Co3Ge in #221 / DFT (LDA) / total magnetic moment 1.12 μB/formula unit
PtAlSi in #216 / DFT-r2SCAN / total magnetic moment 0.00 μB/formula unit
MnB2 in #59 / optPBE-vdW / total magnetic moment 0.31 μB/formula unit
epsilon-Zn(OH)2 / r2SCAN+rVV10 / total magnetic moment 0.00 μB/formula unit